TcGaSi (I4mm) by the study of doping limits (r2SCAN, against HSE06's band edges) -> n-type doping limit below the conduction-band bottom 0.22 eV, p-type doping limit above the valence-band top 0.47 eV, higher doping limit 0.47 eV
GeO8Zr3 (I-42m, no. 121) by the study of doping limits (r2SCAN, against HSE06's band edges) -> n-type doping limit below the conduction-band bottom 1.30 eV, p-type doping limit above the valence-band top 1.55 eV